AgCuSe in Cmcm; AFQMC on cohesion (against r2SCAN); auxiliary-field quantum Monte Carlo correction to the cohesive energy -0.10 eV/atom
Si2B2O7 in C2; AFQMC on cohesion (against r2SCAN); auxiliary-field quantum Monte Carlo correction to the cohesive energy -0.04 eV/atom
beta-SbO2 in C2/c; AFQMC on cohesion (against r2SCAN); auxiliary-field quantum Monte Carlo correction to the cohesive energy 0.01 eV/atom
AgAsO3 in R-3; AFQMC on cohesion (against r2SCAN); auxiliary-field quantum Monte Carlo correction to the cohesive energy 0.04 eV/atom
BeLiBO3 in P-1; AFQMC on cohesion (against r2SCAN); auxiliary-field quantum Monte Carlo correction to the cohesive energy -0.05 eV/atom
BeCaC in Pnma; AFQMC on cohesion (against r2SCAN); auxiliary-field quantum Monte Carlo correction to the cohesive energy -0.25 eV/atom